Calculations on Cs3PS3 [R3m, no. 160] (-1.5% [1-100] uniaxial strain) with r2SCAN yield a computed bandgap energy of 2.75 eV.
With GW (G0W0@HSE06), we obtain for Ga2AlSb2As [Imm2, no. 44] a computed bandgap energy of 1.51 eV.
With r2SCAN+U, we obtain for the sodium uranium oxide Na2UO3 [C2/m, no. 12] a computed bandgap energy of 1.37 eV.
Calculations on TiO(SO4) [Pnma, no. 62] with GW (G0W0@r2SCAN) yield a computed bandgap energy of 5.83 eV.
With HSE06, we obtain for the rubidium barium oxide Rb2BaO2 [Pbcn, no. 60] a computed bandgap energy of 2.62 eV.
Calculations on GeSi9 [Imm2] (on the lattice of SnSi9) with evGW@r2SCAN yield a computed bandgap energy of 1.09 eV.
With HSE06, we obtain for the sodium gold bismuth phosphide Na4Au2BiP [Amm2, no. 38] a computed bandgap energy of 0.73 eV.
Calculations on Cr4ZnGaC2 [P-6m2] with PBEsol yield a computed bandgap energy of 0.00 eV.